When Ta2O5 in I41/amd is calculated with GGA-PBEsol, the volume of the conventional unit cell (Z = 4) is 385.8 Å³.
We ran HSE on Ir$_3$RuO$_8$ in Immm, #71 and found that its cell volume V is 249.2 Å³ and its number of formula units Z is 2.
We ran r²SCAN on Ca$_3$MgTiN$_4$ in Pnna, #52 and found that its unit cell volume (Z = 4) is 535.0 Å³ and its volume per atom is 14.86 Å³.
We ran GGA-PBEsol on LuBiO$_4$ in P2/c, #13 and found that its unit cell volume (12 atoms) is 150.2 Å³.